DFT results

When Pa2RhTl3Se6 (C2/m) is calculated with r²SCAN+rVV10, the occupation n_6s per Tl atom is 1.7, the centre of gravity of the occupied Tl 6s states with respect to the Fermi energy is -5.79 eV, the occupation n_6p per Tl atom is 1.1, the occupation n_4d per Rh atom is 8.2, the centre of gravity of the occupied Rh 4d states with respect to the Fermi energy is -2.62 eV and the occupation n_6d per Pa atom is 2.7. When SrAg9Sn2 (R-3m) is calculated with r2SCAN, the N(EF) is 0.28 per eV per atom.